r2SCAN+rVV10 run on TlReCl₆ (C2/c) finished: sizes of spin moments (with spin-orbit coupling, Re) = 1.23 μB, net spin moment (with spin-orbit coupling) = 1.94 μB per formula unit
DFT-HSE06 run on SrZnAsF (P4/nmm) finished: volume = 19.4 Å³/atom
r2SCAN with HSE06 band edges run on LiBO₂ (lithium metaborate) (I-42d), Ge(B) (remark: further charges may be stable) finished: transition level above valence band (+1/-1) = 5.94 eV, transition level below conduction band (+1/-1) = 3.27 eV, transition level above valence band (-1/-2) = 8.56 eV, transition level below conduction band (-1/-2) = 0.66 eV, transition level above valence band (-2/-3) = 8.85 eV, transition level below conduction band (-2/-3) = 0.36 eV
DFT-r2SCAN run on Ni₂AuSe₃ (P-3m1) finished: elastic constant (C11) = 138 GPa, elastic constant (C12) = 50.7 GPa, elastic constant (C13) = 57.9 GPa, elastic constant (C33) = 99.5 GPa, elastic constant (C44) = 14.2 GPa, elastic constant (C14) = 7.5 GPa
DFT-HSE06 run on Fe8Co4SiGe3 (P-43m) (remark: doubtful) finished: volume = 12.1 Å³/atom
DFT-r2SCAN run on MoO₃ (molybdenum trioxide) (R3c), at 600 K finished: frequency below which heat is carried (50%) = 94 cm-1, frequency below which heat is carried (90%) = 384 cm-1
r2SCAN+SOC run on Ag₂HgGeO₄ (Fmm2), conduction-band electrons (remark: The undoped crystal's own electrons and holes change the coefficient by 10 μV/K or more up to 10¹⁹ per cm³ at 300 K, up to 10²⁰ at 600 K and up to 10²⁰ at 900 K, and the second set's often at heavier doping and lower temperature too. Those values hang on the overlap, and on giving electrons and holes the same relaxation time. r2SCAN can close a real gap. HSE06 gives these bands a gap of 0.81 eV) finished: Seebeck coefficient at 300 K (doping 1e+18 per cm³) = -20 μV/K, Seebeck coefficient at 300 K (doping 1e+19 per cm³) = -24 μV/K, Seebeck coefficient at 300 K (doping 1e+20 per cm³) = -37 μV/K
r2SCAN+rVV10 with HSE06 band edges run on F-43m GaN(110) with a Pnma YFeO₃(001) overlayer finished: valence offset (film less substrate) = -0.976 eV, conduction offset (film less substrate) = -0.350 eV
DFT-r2SCAN run on La₃Cu₂Ga (Cmmm) finished: electrons per atom (filled shells, La 5d) = 2.3, band centre from the Fermi level (filled shells, La 5d) = -1.88 eV, electrons per atom (filled shells, La 4f) = 0.2, band centre from the Fermi level (filled shells, La 4f) = -1.32 eV, electrons per atom (filled shells, Cu 3d) = 9.7, band centre from the Fermi level (filled shells, Cu 3d) = -3.01 eV
r2SCAN+rVV10 run on a-Ge₃SbSe₆ (remark: a learned potential made the glass; this method failed its lab check; its conductivities tend to be low) finished: Allen-Feldman thermal conductivity at 300 K = 0.169 W/(m K), thermal diffusivity at 300 K = 0.125 mm²/s
DFT (LDA) run on Sc₂ZrN₃ (Immm) finished: density of states within about 0.2 eV of the Fermi level = 0.181 states/eV per atom
DFT-r2SCAN run on Ta₂CuZn (P4mm) finished: absorption of a small sphere in water (400 to 700 nm) = 15 μm²/μm³, absorption of a small sphere in water (700 to 1350 nm) = 4.9 μm²/μm³
r2SCAN+SOC run on C₁₃H₁₇FO₂ (C2) finished: valence spin splitting = 0.00 meV, conduction spin splitting = 0.00 meV
r2SCAN+rVV10 run on C₈H₈N₈O₇ (P-1) finished: electron effective mass = 27.00 m_e
HSE06 with spin-orbit coupling where it matters, over all directions run on CuGaGeS4 (I-4) finished: electron effective mass = 0.27 m_e
DFT-r2SCAN run on Ca2SnPF3 (P63mc) finished: density = 3.76 g/cm³, energy above competing phases = 22 meV/atom, cohesive energy = 4.84 eV/atom
r2SCAN+rVV10 run on K₂NaInSb₂ (Cmce) finished: formation energy = -0.62 eV/atom
DFT-r2SCAN run on YAgO (Cmce) finished: states at the Fermi level per eV per atom of its element (Ag 4d) = 0.045, states at the Fermi level per eV per atom of its element (Y 4d) = 0.38, states at the Fermi level per eV per atom of its element (O 2p) = 0.055
AFQMC on cohesion (with the RPA's size correction) run on NaInS₂ (R-3m) finished: cohesive energy by AFQMC = 3.56 eV per atom, share of the cohesive energy that comes from correlation = 39.6 %
DFT-PBEsol run on Mg₃Ag (Pm-3m), (211) surface finished: surface energy = 0.82 J/m2
DFT-PBEsol run on K3Na3O2S (Cm) finished: electron effective mass = 0.33 m_e
r2SCAN with HSE06's shift run on amorphous B52H27N15C6 at 1.741 g/cm³ (remark: a learned potential made the glass; this method failed a lab check: refractive index) finished: refractive index at 633 nm = 2.218
r2SCAN+SOC run on ThGa₂ (P6/mmm) (remark: The undoped crystal's own electrons and holes change the coefficient by 10 μV/K or more up to 10²¹ per cm³ at 300 K, up to 10²¹ at 600 K and up to 10²¹ at 900 K, and the second set's often at heavier doping and lower temperature too. Those values, of which some even have their sign reversed, hang on the overlap, and on giving electrons and holes the same relaxation time. r2SCAN can close a real gap) finished: undoped carriers of each sign (300 K) = 5.8e+20 per cm³, undoped carriers of each sign (600 K) = 6.4e+20 per cm³, undoped carriers of each sign (900 K) = 7.4e+20 per cm³
r2SCAN+U run on Sr₂FeNbO₆ (strontium iron niobate) (P2₁/c) finished: energy above hull = 0.0 meV/atom, density = 5.57 g/cm³
DFT-HSE06 run on K2C5O9N8 (P-1) finished: calculated least direct gap = 3.64 eV, calculated band gap with spin-orbit coupling = 3.60 eV
DFT-HSE06 run on FrMgCoF₆ (Imma) finished: calculated band gap = 4.16 eV
GFN1-xTB (tight binding) run on In₅P₄Sb (Imm2), -3.6% biaxial strain in the (100) plane finished: energy relative to the unstrained cell = 21.25 meV/atom, mean in-plane stress, positive in tension = -3.317 GPa
DFT-r2SCAN run on Sc₆SnGe₂S₃ (C2/m) finished: resistivity times mean free path along worst axis = 53.9 ×10⁻¹⁶ Ω m²
DFT-r2SCAN run on KCa12Si4O18(SO4)2F (R-3m) finished: calculated least direct gap = 4.99 eV
r2SCAN+rVV10 with HSE06 band edges run on P4/nmm ZrS(001) contact to C2/c Y₂MoO₆(100) (remark: this method failed a lab check: a barrier's change between two metals on one substrate) finished: electron barrier = 0.322 eV, hole barrier = 3.01 eV
r2SCAN+rVV10 run on I4/mcm CoSn₂(100)/P-4m2 AlGaAs₂(100) [zincblende (110)] finished: shortest distance across = 2.62 Å, interface dipole = -0.373 eV
r2SCAN+rVV10 run on Y₃Pd₇Au₂ (Cmmm) finished: formation energy = -0.89 eV/atom